When apatite-type BrO$_{12}$Sr$_{5}$V$_{3}$ is calculated with DFT-r2SCAN, the 3d-projected electron count per V site in the occupied bands is 3.0, the occupied V 3d band center relative to the valence band maximum is -2.74 eV, the 2p-projected electron count per O site in the occupied bands is 5.0, the occupied O 2p band center relative to the valence band maximum is -1.64 eV, the 4p-projected electron count per Br site in the occupied bands is 5.7 and the occupied Br 4p band center relative to the valence band maximum is -1.18 eV. We ran DFT (LDA) on AlB2N3 (Cm) (at 3 GPa) and found that its computed lowest direct bandgap is 2.943 eV. When Ge$_{0.4}$Sb$_{0.26}$Te$_{0.14}$Se$_{0.2}$ glass is calculated with r²SCAN+rVV10 (remark: a learned potential made the glass; its conductivities tend to be high), the κ$_{min}$ (Cahill-Pohl, 300 K) is 0.34 W/(m·K), the Cahill–Pohl κ$_{min}$(T → ∞) is 0.35 W/(m·K), the P-wave velocity V$_{P}$ is 2.78 km/s and the v$_{T}$ is 1.55 km/s. When Mn3SeI7 (P3m1) is calculated with r²SCAN+U+rVV10, the electronic density of states N(E$_{F}$) with SO coupling is 0.70 per eV per atom. When AuLaSn (P6$_{3}$mc, #186) is calculated with DFT-r2SCAN, the mean phonon frequency is 96 cm-1, the Debye temperature Θ$_{D}$ based on the mean phonon frequency ⟨ω⟩ is 183 K, the largest phonon DOS gap is 0 cm-1, the zero-point energy is 17.8 meV/atom and the c$_{V}$(298 K) is 0.161 J g⁻¹ K⁻¹. When AuCuNiSr (Pm, #6) is calculated with DFT-PBEsol, the volume per atom is 20.4 Å³ per atom. When the (001) surface of MgMnRh4Ga2 (P4/mmm) (ending in half a plane of MgGa over 2 Rh) is calculated with DFT-r2SCAN, the surface energy is 2.20 J/m2. When Bi$_{2}$ClIS$_{2}$ (Pmm2, #25) is calculated with r²SCAN+rVV10, the band gap pressure coefficient is -136 meV/GPa, the computed volumetric deformation potential of the energy gap is 2.44 eV, the computed volume deformation potential of the minimum direct band gap is 2.76 eV and the bulk modulus (K) is 17.9 GPa.